{"compound": "A15 V3Sn", "method": "GGA-PBE", "magnetic moment per atom [Bohr magnetons per atom]": 0.00}
{"compound": "triclinic Ag2Ni5O12", "space_group": "P-1", "method": "r²SCAN", "magnetic moment per atom [Bohr magnetons per atom]": 0.11}
{"compound": "TlPdCl3", "space_group": "Cmcm", "method": "r²SCAN+rVV10", "magnetic moment per atom [Bohr magnetons per atom]": 0.00}
{"compound": "tetragonal HfMoSi", "space_group": "P4/nmm", "method": "r²SCAN", "magnetic moment per atom [Bohr magnetons per atom]": 0.00}
{"compound": "Ni5Al4As", "space_group": "P4/mmm", "method": "r²SCAN", "magnetic moment per atom [Bohr magnetons per atom]": 0.00}
{"compound": "PbI2", "space_group": "Pnnm", "method": "r²SCAN+rVV10", "magnetic moment per atom [Bohr magnetons per atom]": 0.00}
{"compound": "BaLu2Se4", "space_group": "Cmcm", "method": "r²SCAN", "magnetic moment per atom [Bohr magnetons per atom]": 0.00}
{"compound": "tetragonal Cs3ZnCl5", "space_group": "I4/mcm", "method": "r²SCAN", "magnetic moment per atom [Bohr magnetons per atom]": 0.00}
{"compound": "orthorhombic TiBrF3", "space_group": "Cmc21", "method": "rev-vdW-DF2", "magnetic moment per atom [Bohr magnetons per atom]": 0.00}
{"compound": "orthorhombic RuOsGe3", "space_group": "Pnc2", "method": "r²SCAN+rVV10", "magnetic moment per atom [Bohr magnetons per atom]": 0.00}
{"compound": "Hf9Se", "space_group": "P-6m2", "method": "r²SCAN", "magnetic moment per atom [Bohr magnetons per atom]": 0.00}
{"compound": "CaAl2O4", "space_group": "P21", "method": "r²SCAN", "magnetic moment per atom [Bohr magnetons per atom]": 0.00}